DFT results

SevenNet-l3i5 (machine-learned potential) run on BF₄InTe (F-43m) finished: unit cell volume = 509.2 Å³, number of atoms in the cell = 28
r²SCAN run on NbO₃Sr (R-3m) finished: unit cell volume (hexagonal axes) = 197.4 Å³, number of formula units Z = 3
r²SCAN0 run on rock-salt lead selenide finished: volume of the conventional unit cell (Z = 4) = 233.4 Å³, volume per atom = 29.17 Å³
r²SCAN run on LuYAl2O6 (Pmn21) finished: unit-cell volume = 201.4 Å³, number of formula units Z = 2, volume per atom = 10.07 Å³